Simulation summary

- PbPdSi(P2O7)2 (P21/m): HSE06 electronic dielectric constant 3.10, optical refractive index 1.76, n_max − n_min 0.083, R (below E_g) 0.076, α_el 24.7 Å³ per formula unit
- neodymium pyrosilicate (P21/c): r²SCAN electronic dielectric constant 3.46, phonon contribution to the static permittivity 8.95, optical refractive index 1.86, n_max − n_min 0.036, R (below E_g) 0.090, α_el 14.7 Å³ per formula unit
- VCsHP3O10 (C2/c): HSE06 electronic dielectric constant 2.57, optical refractive index 1.60, n_max − n_min 0.051, R (below E_g) 0.054, α_el 18.5 Å³ per formula unit
- BiYO4 (P2/c): r2SCANh electronic dielectric constant 4.95, lowest zone-centre optical mode frequency 32 cm⁻¹, highest Γ-point phonon frequency including LO–TO splitting 674 cm⁻¹
- Be2Gd2GeO7 (P-421m): HSE06 electronic dielectric constant 3.49, optical refractive index 1.87, n_max − n_min 0.042, R (below E_g) 0.092, α_el 14.6 Å³ per formula unit
- MgGaAlSe4 (I-4): HSE06 electronic dielectric constant 5.33, optical refractive index 2.31, n_max − n_min 0.047, R (below E_g) 0.156, α_el 24.8 Å³ per formula unit
- Y3MnGaS7 (P63): r2SCAN and HSE06 electronic dielectric constant 6.41, phonon contribution to the static permittivity 9.81, optical refractive index 2.53, n_max − n_min 0.058, R (below E_g) 0.188, α_el 38.4 Å³ per formula unit
- ilmenite nickel titanium trioxide (R-3): PBEsol+U electronic dielectric constant 5.96, phonon contribution to the static permittivity 14.2, optical refractive index 2.44, n_max − n_min 0.193, R (below E_g) 0.175, α_el 7.47 Å³ per formula unit
- SrCaV2O6 (Pmc21): PBEsol+U electronic dielectric constant 9.31, phonon contribution to the static permittivity 49.2, optical refractive index 3.05, n_max − n_min 0.373, R (below E_g) 0.256, α_el 19.3 Å³ per formula unit
- alpha-SnMnLi2S4: r2SCAN and HSE06 electronic dielectric constant 4.40, phonon contribution to the static permittivity 2.58, optical refractive index 2.10, n_max − n_min 0.052, R (below E_g) 0.126, α_el 22.4 Å³ per formula unit
- InAl11O17 (P63/mmc): r²SCAN electronic dielectric constant 3.07, phonon contribution to the static permittivity 11.4, optical refractive index 1.75, n_max − n_min 0.016, R (below E_g) 0.075, α_el 30.2 Å³ per formula unit
- Th2N2Te (I4/mmm): r2SCANh electronic dielectric constant 8.04, lowest zone-centre optical mode frequency 61 cm⁻¹, highest Γ-point phonon frequency including LO–TO splitting 623 cm⁻¹
- CrPSe2S2 (C2/m): r2SCAN+rVV10 and HSE06 electronic dielectric constant 6.83, phonon contribution to the static permittivity 1.68, optical refractive index 2.61, n_max − n_min 0.709, R (below E_g) 0.199, α_el 20.7 Å³ per formula unit
- AlCuTeS (Cc): HSE06 electronic dielectric constant 6.83, optical refractive index 2.61, n_max − n_min 0.019, R (below E_g) 0.199, α_el 14.2 Å³ per formula unit
- In2Na2SiS6 (Cc): r²SCAN electronic dielectric constant 4.16, phonon contribution to the static permittivity 3.48, optical refractive index 2.04, n_max − n_min 0.178, R (below E_g) 0.117, α_el 34.0 Å³ per formula unit
- calcium yttrium aluminate (I4mm): r²SCAN electronic dielectric constant 3.82, phonon contribution to the static permittivity 19.9, optical refractive index 1.95, n_max − n_min 0.032, R (below E_g) 0.104, α_el 9.03 Å³ per formula unit [experiment: CaYAlO4 (I4/mmm): refractive index 1.929 (at 589 nm, greatest principal value)]
- Mo2CrTlO8 (Pnma): r2SCAN+U and HSE06 electronic dielectric constant 3.87, phonon contribution to the static permittivity 6.45, optical refractive index 1.97, n_max − n_min 0.064, R (below E_g) 0.106, α_el 21.8 Å³ per formula unit
- chalcopyrite BeGeN2: HSE06 electronic dielectric constant 4.79, optical refractive index 2.19, n_max − n_min 0.017, R (below E_g) 0.139, α_el 4.90 Å³ per formula unit
- MoInMgO4 (Imma): HSE06 electronic dielectric constant 4.08, optical refractive index 2.02, n_max − n_min 0.210, R (below E_g) 0.114, α_el 10.6 Å³ per formula unit
- Ba2CaSi4B2O14 (I-42m): HSE06 electronic dielectric constant 2.61, optical refractive index 1.61, n_max − n_min 0.007, R (below E_g) 0.055, α_el 25.7 Å³ per formula unit
- Fe2Sr3O5 (Immm): HSE06, on the structure from r2SCAN electronic dielectric constant 4.43
- NaIO2F2 (Cmcm): r²SCAN electronic dielectric constant 2.60, phonon contribution to the static permittivity 4.77, optical refractive index 1.61, n_max − n_min 0.275, R (below E_g) 0.055, α_el 7.75 Å³ per formula unit
- Sr2Se3 (C2/c): r2SCAN and r2SCAN+rVV10 electronic dielectric constant 7.06, phonon contribution to the static permittivity 9.57, optical refractive index 2.66, n_max − n_min 1.102, R (below E_g) 0.205, α_el 22.5 Å³ per formula unit
- 2H-CuYO2 (P63/mmc): r²SCAN electronic dielectric constant 4.64, phonon contribution to the static permittivity 5.69, optical refractive index 2.15, n_max − n_min 0.156, R (below E_g) 0.134, α_el 8.01 Å³ per formula unit
- barium lithium fluoride (Pm-3m): PBEsol electronic dielectric constant 2.69
- (NH4)2NaGaF6 (Fm-3m): r²SCAN (remark: has imaginary modes) electronic dielectric constant 2.08, optical refractive index 1.44, n_max − n_min 0.000, R (below E_g) 0.033, α_el 9.59 Å³ per formula unit, ω_LO,max 3522 cm⁻¹
- Tm2OS2 (P21/c): HSE06 electronic dielectric constant 5.51, optical refractive index 2.35, n_max − n_min 0.080, R (below E_g) 0.162, α_el 13.1 Å³ per formula unit
- CH5FO4PSc (P212121): r2SCAN and r2SCAN+rVV10 electronic dielectric constant 2.62, phonon contribution to the static permittivity 3.79, optical refractive index 1.62, n_max − n_min 0.014, R (below E_g) 0.056, α_el 10.7 Å³ per formula unit
- Ca5Sr3Te8 (R-3m): r2SCAN and r2SCAN+rVV10 electronic dielectric constant 5.72, phonon contribution to the static permittivity 5.24, optical refractive index 2.39, n_max − n_min 0.002, R (below E_g) 0.168, α_el 79.0 Å³ per formula unit
- SnFeMgLaO6 (Pc): r2SCAN+U and HSE06 electronic dielectric constant 4.43, phonon contribution to the static permittivity 21.7, optical refractive index 2.11, n_max − n_min 0.019, R (below E_g) 0.127, α_el 15.1 Å³ per formula unit
- MgAl6O10 (Cm): HSE06 electronic dielectric constant 2.92, optical refractive index 1.71, n_max − n_min 0.005, R (below E_g) 0.069, α_el 14.8 Å³ per formula unit [experiment: MgAl6O10 (spinel, Fd-3m): refractive index 1.7266 (at 589 nm, synthetic)]
- BaFe4Sb2O12 (I4/m): HSE06 electronic dielectric constant 4.32, optical refractive index 2.08, n_max − n_min 0.118, R (below E_g) 0.123, α_el 29.9 Å³ per formula unit